| formula | symmetry | method | remark | result |
|---|---|---|---|---|
| rhombohedral Cu2Ge2STe3 | R3m | N12 | - | unit-cell volume (hexagonal axes) 492.3 Å³; number of atoms in the cell 24 |
| trigonal scandium hafnium tin carbide (Sc3HfSn2C2) | P3m1 | r²SCAN | - | volume of the unit cell (8 atoms) 143.8 Å³ |
| orthorhombic PoO(TeO3) | Ima2 | r2SCAN+rVV10 | - | cell volume V 384.0 Å³; number of formula units Z 4 |
| trigonal K7Na7Ta2Nb12O28 | P-3 | r2SCAN+rVV10 | - | conventional cell volume (Z = 1) 650.7 Å³; volume per atom 11.62 Å³ |
| La2CuSi | Amm2 | PBEsol+D3(BJ) | - | unit cell volume (8 atoms) 181.2 Å³ |
| triclinic C52H46O4 | P-1 | r2SCAN+rVV10 | doubtful: the cell isn't fully relaxed | volume of the conventional unit cell (Z = 1) 916.6 Å³ |
| rhombohedral Y-Ag-Hg-In compound Y4AgHg2In | R-3m | GGA-PBEsol | - | volume of the unit cell (hexagonal axes, 24 atoms) 588.4 Å³ |
| SrCaYAgSe4 | P2/m | r²SCAN | - | unit cell volume 210.9 Å³; number of formula units Z 1 |
| rhombohedral Li2TaAsO6 | R3 | PET-OMat-S (machine-learned potential) | - | unit-cell volume (hexagonal axes, Z = 3) 295.4 Å³; volume per atom 9.845 Å³ |
| Sr2Ir4ZnSb3 | P-4m2 | r²SCAN | - | volume of the conventional unit cell (10 atoms) 211.2 Å³ |
| rhombohedral indium aluminum telluride (InAlTe2) | R-3m | r²SCAN | - | conventional cell volume (hexagonal axes) 344.5 Å³; number of atoms in the cell 12; volume per atom 28.71 Å³ |
| tetragonal strontium iron aluminum selenide (SrFeAlSe4) | P4/nbm | PET-OMat-S (machine-learned potential) | - | cell volume V 384.7 Å³; number of formula units Z 2 |